First-principles data

Within r2SCAN+rVV10, the Mössbauer hyperfine parameters of 57Fe in C<sub>20</sub>H<sub>18</sub>FeO (space group P2<sub>1</sub>) is found to have an isomeric shift of Fe referred to alpha iron of 0.39 mm/s, a Fe quadrupole splitting of 1.93 mm/s, an EFG tensor eigenvalue V<sub>zz</sub> for Fe of 11.6 ×10²¹ V/m² and an EFG asymmetry parameter η at the Fe site of 0.05.